First-principles data

We ran r2SCAN meta-GGA on Ni4CoFeS8 [F-43m] and found that its mean sphere-integrated spin moment per Co atom is 1.97 μ_B and its mean sphere-integrated spin moment per Fe atom is 3.04 μ_B.